First-principles data

Formula & Symmetry & Case & Theory & Remark & Result \\
\hline
glassy InAlZnO$_x$ (In:Al:Zn = 56:24:20) & - & - & r2SCAN+rVV10 & a learned potential made the glass & high-frequency dielectric constant 4.00; ε$_{static}$ 14.4 \\
Sc2MoO6 & P42/mnm & - & HSE06 & - & lattice thermal conductivity along the most conductive direction at 300 K from the Boltzmann transport equation with HSE06 5.09 W/m-K \\
Rb3AcPu2S6 & C2/m & - & r2SCAN+rVV10 & - & effective hole mass along a direction 2° from the a axis 4.9 m_0; hole effective mass along the b axis 15 m_0 \\
MoIr$_3$ on top of InGaAs$_2$ (001) & - & - & r2SCAN & - & areal energy density of the interface 1.42 J/m² \\
Ag$_2$Ca(011) surface & Imma & terminated by CaAg over Ag & r2SCAN & - & mean in-plane tensile surface stress 0.2 N/m \\
Ni$_2$O$_{12}$RuSr$_6$ & C2/m & - & r2SCAN+U & metallic, and in good metals electrons carry most of the heat & K/μ 1.80; longitudinal speed of sound 6.15 km/s; transverse acoustic velocity 3.47 km/s; Debye sound velocity v$_D$ 3.86 km/s; θ$_{Debye}$ 486 K; minimum lattice contribution to the thermal conductivity 1.3 W/m-K \\
NbRh$_9$Ta$_2$ & P4/mmm & - & r2SCAN & - & mean Bader charge on tantalum atoms 1.59 e; mean Bader charge on niobium atoms 1.50 e; mean Bader charge on rhodium atoms -0.52 e \\
Ni$_2$O$_5$PdSn & Cm & - & r2SCAN+U+rVV10 & - & calculated minimum vertical gap between the valence and conduction bands 1.79 eV \\
BiI$_6$MgNa & P312 & - & PBEsol & doubtful & conduction-band effective mass 0.80 m_0 \\
YMgCu2 & Fm-3m & - & r2SCAN & - & DOS at the Fermi level 0.71 per eV per atom \\
AgCa$_8$Ga$_2$ & C2/m & - & r2SCAN & - & volume-normalized absorption cross section of a small nanosphere in water (400–700 nm) 33 μm²/μm³; volume-normalized absorption cross section of a small nanosphere in water (700–1350 nm) 6.7 μm²/μm³ \\
Ba6CuN2 & C2/m & - & r2SCAN+rVV10 & - & single-crystal elastic constant C44 11.7 GPa; single-crystal elastic constant C55 8.1 GPa; single-crystal elastic constant C66 11.9 GPa; single-crystal elastic constant C15 -1.7 GPa; single-crystal elastic constant C25 -3.8 GPa; single-crystal elastic constant C35 -4.2 GPa \\